Computed values

PBEsol predicts that LaPtAg (space group Cmcm) has a net magnetic moment μ of 0.00 μB/atom.

rev-vdW-DF2 gives cesium hydroxide (space group Cmc21) a formation energy per atom of -1.39 eV per atom. Experiment gives CsOH (Cmcm) a formation enthalpy of -417.2 kJ/mol, or -1.441 eV/atom (298 K).

r²SCAN+U predicts that Ba3SrCo4O12 (space group Pmm2) (remark: has imaginary modes) has a most negative phonon frequency of -198 cm^-1, a maximum phonon frequency of 688 cm^-1 and a highest LO phonon frequency at Γ of 678 cm^-1.

HSE06 + SOC predicts that hole carriers in calcium titanium oxide CaTi2O5 (space group C2) (remark: The holes are so heavy that they may hop rather than move in bands, which the calculation assumes) has a thermoelectric power at 600 K and a carrier density of 1e+18 cm⁻³ of 743 μV/K, a thermoelectric power at 600 K and a carrier density of 1e+19 cm⁻³ of 545 μV/K, a thermoelectric power at 600 K and a carrier density of 1e+20 cm⁻³ of 346 μV/K and a thermoelectric power at 600 K and a carrier density of 1e+21 cm⁻³ of 139 μV/K.